DFT results

Formula  Symmetry  Functional  Constant-volume heat capacity (Cv, 50 K) [J/(mol K)]  Constant-volume heat capacity (Cv, 100 K) [J/(mol K)]  Constant-volume heat capacity (Cv, 200 K) [J/(mol K)]  Constant-volume heat capacity (Cv, 298 K) [J/(mol K)]  Constant-volume heat capacity (Cv, 600 K) [J/(mol K)]  Constant-volume heat capacity (Cv, 1000 K) [J/(mol K)]
Rb₂LiLa(BO₃)₂  P2₁/c, No. 14  DFT (r2SCAN)  60  119  176  211  263  283
CaLaNS  R3m, No. 160  DFT (r2SCAN)  19.6  51.2  80.4  90.0  97.2  98.8